TlMoO2F3 (Imma); r2SCAN+rVV10; electron band mass 3.20 m₀
Y3PtAl3 (C2/m); r2SCAN; average Bader charge of Y 1.58 e; average Bader charge of Pt -3.35 e; average Bader charge of Al -0.47 e
La3Pt7Cu2 (R-3m); r2SCAN; free-carrier plasma frequency 2.79 eV; rms band velocity at the Fermi level 3.19 ×10⁵ m/s; resistivity–mean free path product (ρλ) 21.8 ×10⁻¹⁶ Ω m²; minimum plasma energy ħω_p 2.67 eV; maximum plasma frequency 3.03 eV; ρλ along the most favorable axis 20.1 ×10⁻¹⁶ Ω m²
Pb2O(CO3) (P212121), holes; HSE06+SOC; Seebeck coefficient S at T = 300 K and doping concentration 1e+18 cm⁻³ 645 μV K⁻¹; Seebeck coefficient S at T = 300 K and doping concentration 1e+19 cm⁻³ 447 μV K⁻¹; Seebeck coefficient S at T = 300 K and doping concentration 1e+20 cm⁻³ 253 μV K⁻¹; Seebeck coefficient S at T = 300 K and doping concentration 1e+21 cm⁻³ 89 μV K⁻¹
La2CoPt3Si4 (P-4m2); r2SCAN; EFG tensor eigenvalue Vzz for La 4.69 ×10²¹ V/m²; magnitude of e²qQ/h at the La site 23.3 MHz; frequency of the uppermost La NQR line 5.00 MHz; EFG tensor eigenvalue Vzz for Co -3.33 ×10²¹ V/m²; electric field gradient asymmetry η at the cobalt nucleus 0.00
sodium monouranate (Pbca); r2SCAN; E_hull 18 meV atom⁻¹; cohesive energy per atom 5.51 eV/atom; D_calc 5.75 g/cc; DFT+SOC formation energy -2.831 eV/atom; vs lab value: Na2UO4 (phase not stated): density 5.51 g/cm³; Na2UO4 (β): formation enthalpy -450.2 kcal/mol (298 K)
NiAs-type cobalt monoantimonide; r2SCAN; N_3d(EF) of Co in states/(eV·Co atom) 0.68; N_5s(EF) of Sb in states/(eV·Sb atom) 0.022; N_5p(EF) of Sb in states/(eV·Sb atom) 0.23
NaGe6As6 (C2/m), (001) surface, ending in half a plane of Na over As; r2SCAN; work function 2.67 eV
Mg2HfPd3 (P4/mmm); r2SCAN; modulus of rigidity 37.1 GPa; elastic modulus 99.9 GPa; lateral contraction ratio ν 0.35; D_calc 8.98 g/cc; bulk modulus 109 GPa; universal elastic anisotropy index 1.2
Cd3Zn4Se7 (R3), neutral vacancy on the selenium sublattice (next to 1 Cd and 3 Zn), 28-atom cell, from the pure elements; LDA (remark: doubtful: it includes the strain energy of another functional's geometry); formation enthalpy 3.45 eV
W3MoSe6S2 (P3m1); r2SCAN+SOC (remark: The undoped crystal's own electrons and holes change the coefficient by 10 μV/K or more up to 10¹⁸ per cm³ at 600 K and up to 10¹⁹ at 900 K, and the second set's often at heavier doping and lower temperature too. Those values, of which some even have their sign reversed, hang on the gap, and on giving electrons and holes the same relaxation time. r2SCAN usually makes a gap too narrow. HSE06 gives these bands a gap of 0.78 eV); intrinsic σ/τ along the a axis at 300 K 6.7e-05 ×10¹⁸ per Ω m s; intrinsic σ/τ along the a axis at 600 K 0.038 ×10¹⁸ per Ω m s; intrinsic σ/τ along the a axis at 900 K 0.37 ×10¹⁸ per Ω m s
FeCr2Ti3(PO4)6 (P1); r2SCAN+U; electron band mass 35.00 m₀